1. HfSiGe2O8 (space group C2/m): DFT-r2SCAN lowest q = 0 optical phonon frequency ν_opt (minus sign if imaginary) 44.67 1/cm
2. LaCaPS (space group R-3m): PET-MAD-S 1.6 (machine-learned potential) lowest q = 0 optical phonon frequency ν_opt (minus sign if imaginary) 64.95 1/cm